Simulation summary

[r²SCAN] Ca2NTl (Cmcm): DOS at E_F with SOC = 0.28 per eV per atom
[r²SCAN] Al4HfV2 (I4/mmm): DOS at E_F with SOC = 0.23 per eV per atom, cohesive energy per atom with spin-orbit coupling (SOC) = 4.66 eV per atom